{"compound": "copper germanide", "space_group": "Cmmm, orthorhombic", "method": "r²SCAN", "total spin moment [μB per formula unit]": 0.00}
{"compound": "Li₃CrH₇", "space_group": "Cm, monoclinic", "method": "r²SCAN", "total spin moment [μB per formula unit]": 0.00}
{"compound": "K₃H(CO₃)", "space_group": "R3̄c, rhombohedral", "method": "r²SCAN+rVV10", "total spin moment [μB per formula unit]": 0.00}
{"compound": "CsNa₄Hg₃F₁₂", "space_group": "Im3̄, cubic", "method": "r²SCAN", "total spin moment [μB per formula unit]": 1.0}
{"compound": "CuCoSe₂", "space_group": "P3m1, trigonal", "method": "LDA", "remark": "not the ground state", "total spin moment [μB per formula unit]": 1.05}
{"compound": "FrScS2", "space_group": "C2/c", "method": "r²SCAN", "total spin moment [μB per formula unit]": 0.00}
{"compound": "LaRu₂BiO₆", "space_group": "R32, rhombohedral", "method": "PBEsol", "remark": "another spin order may be lower", "total spin moment [μB per formula unit]": 1.97}
{"compound": "Ti4MnCo3", "space_group": "Im-3m", "method": "r²SCAN", "total spin moment [μB per formula unit]": 2.03}
{"compound": "L10 iron palladium", "space_group": "P4/mmm, tetragonal", "method": "PBEsol", "total spin moment [μB per formula unit]": 3.24}
{"compound": "Zr3Hg", "space_group": "Pm-3n", "method": "r²SCAN", "total spin moment [μB per formula unit]": 0.00}
{"compound": "CoAu₂O₅", "space_group": "P1̄, triclinic", "method": "r²SCAN", "remark": "the magnetic order is undecided", "total spin moment [μB per formula unit]": 3.00}
{"compound": "Ti₂B₂C", "space_group": "P6₃/mmc, hexagonal", "method": "r²SCAN", "total spin moment [μB per formula unit]": 0.00}
{"compound": "calcium tungstate", "space_group": "P2/c, monoclinic", "method": "r²SCAN", "total spin moment [μB per formula unit]": 0.00}
{"compound": "MgI₂O₈", "space_group": "P2, monoclinic", "method": "r²SCAN", "total spin moment [μB per formula unit]": 0.00}
{"compound": "TiVFeCo", "space_group": "F4̄3m, cubic", "method": "WC", "remark": "another spin order may be lower", "total spin moment [μB per formula unit]": 1.74}
{"compound": "nickel orthotellurate", "space_group": "R3, rhombohedral", "method": "PBE0", "remark": "in its own antiferromagnetic order", "total spin moment [μB per formula unit]": 0.00}
{"compound": "KBa₅Sc₄Sn₄", "space_group": "P4/mmm, tetragonal", "method": "r²SCAN+rVV10", "total spin moment [μB per formula unit]": 2.60}
{"compound": "KLaO₂", "space_group": "R3̄m, rhombohedral", "method": "HSEsol", "total spin moment [μB per formula unit]": 0.00}
{"compound": "Sr₂Co₃", "space_group": "P3̄m1, trigonal", "method": "r²SCAN+rVV10", "total spin moment [μB per formula unit]": 0.00}
{"compound": "zincospiroffite (Zn₂Te₃O₈)", "method": "r²SCAN+rVV10", "total spin moment [μB per formula unit]": 0.00}
{"compound": "Sr₃CoFeO₇", "space_group": "I4mm, tetragonal", "method": "r²SCAN", "remark": "the magnetic order is undecided", "total spin moment [μB per formula unit]": 5.80}
{"compound": "Ag16Al8B8OS31", "space_group": "P1", "method": "B3LYP", "total spin moment [μB per formula unit]": 0.00}
{"compound": "double perovskite Ba₂LuRuO₆", "method": "PBEsol+SOC", "remark": "other calculations of this phase find no net moment", "total spin moment [μB per formula unit]": 2.9}
{"compound": "CrFe₃S₆", "space_group": "R3̄, rhombohedral", "method": "N12", "remark": "another spin order may be lower", "total spin moment [μB per formula unit]": 1.42}
{"compound": "RhCo", "space_group": "P6̄m2, hexagonal", "method": "PBEsol", "total spin moment [μB per formula unit]": 2.40}
{"compound": "GaZr2NbO8", "space_group": "I-42m", "method": "r²SCAN", "total spin moment [μB per formula unit]": 0.00}
{"compound": "nickel hexafluorosilicate", "space_group": "R3̄, rhombohedral", "method": "r²SCAN+U", "total spin moment [μB per formula unit]": 2.0}
{"compound": "LuMoB4", "space_group": "P-62m", "method": "PBE", "total spin moment [μB per formula unit]": 0.00}
{"compound": "Na₂MnS₂", "space_group": "Ibam, orthorhombic", "method": "rMS-RPBEl", "remark": "not the ground state", "total spin moment [μB per formula unit]": 5.0}
{"compound": "ZrMnGe", "space_group": "I4/mmm", "method": "SCAN", "remark": "other calculations of this phase find no net moment", "total spin moment [μB per formula unit]": 2.42}
{"compound": "Sc₃MnPb₂", "space_group": "P3̄m1, trigonal", "method": "HSE06", "remark": "another spin order may be lower", "total spin moment [μB per formula unit]": 2.32}
{"compound": "Hf3CdB4", "space_group": "P-6m2", "method": "r²SCAN", "total spin moment [μB per formula unit]": 0.00}